| crystal | symmetry | theory | result |
|---|---|---|---|
| orthorhombic Ag2O3(010) with a trigonal PtSe2(0001) overlayer | - | r2SCAN+rVV10 | minimum atom–atom distance between film and substrate 1.65 Å; interface dipole -1.35 eV |
| tetragonal AlCrTiO6 | P42nm, #102 | r2SCAN+U | cell volume per atom 9.5 Å3/atom |